Computed values

| Compound | Symmetry | Functional | Result |
|---|---|---|---|
| ZnYb₂Se₄ | Fd3̄m | r²SCAN+rVV10 | E_form -1.53 eV/atom |
| Pnma Sr2Sn(001) on Cmc21 ZrGeTe4(010) | - | r²SCAN+rVV10 | work of separation 0.93 J/m²; d_min (film–substrate) 2.86 Å; interface dipole barrier -2.22 eV |